Task: estimate the r2SCAN+U result for triclinic Tl3UCl7 [P1, no. 1].
Answer: other spins edge below the valence band top 0.61 eV and other spins edge above the conduction band bottom 1.04 eV

Task: estimate the r2SCAN+U result for Mg3FeSi2O8 [P21/c].
Answer: other spins edge below the valence band top 0.76 eV and other spins edge above the conduction band bottom 0.10 eV